Simulation summary

formula	symmetry	functional	result
CuO	P63mc	PBEsol	volume of the unit cell (4 atoms) 44.07 Å³
C15H13Cl3EuN3O	No. 2	r2SCAN+rVV10	cell volume 799.2 Å³; number of atoms in the cell 72
orthorhombic Ag$_{2}$InAsS$_{4}$	Fmm2, No. 42	PBEsol	volume of the unit cell (32 atoms) 717.4 Å³
orthorhombic MgMnCl$_{4}$	Fdd2, No. 43	r2SCAN+U+rVV10	unit cell volume (Z = 8) 1044 Å³
triclinic NH$_{4}$In$_{8}$(PH$_{4}$)I$_{10}$	P1, No. 1	r2SCAN+rVV10	cell volume V 786.0 Å³; number of formula units Z 1
orthorhombic MgPt$_{4}$Ni$_{2}$Pd$_{2}$	Imm2, No. 44	MACE-MPA-0 (machine-learned potential)	cell volume V (Z = 2) 263.4 Å³; volume per atom 14.63 Å³
Al4SbAs3	P-43m	GFN1-xTB (tight binding)	unit cell volume (8 atoms) 180.7 Å³; volume per atom 22.59 Å³
Mg2ZnP2	P2/m	LAK	unit cell volume 184.7 Å³; number of formula units Z 2
K5LiIn2NHS5	Cc	r2SCAN+rVV10	volume of the conventional unit cell (Z = 4) 1511 Å³
monoclinic SiP$_{2}$N$_{4}$S	P2$_{1}$/c, No. 14	r2SCAN+rVV10	cell volume V 823.0 Å³; number of formula units Z 8; volume per atom 12.86 Å³
rhombohedral ordered Cd$_{0.8}$Zn$_{0.2}$Se	R3m, No. 160	r2SCAN+rVV10	cell volume (hexagonal axes, 30 atoms) 814.8 Å³
C15 ZrFe$_{2}$	-	mBEEF	cell volume 349.4 Å³; number of atoms in the cell 24; volume per atom 14.56 Å³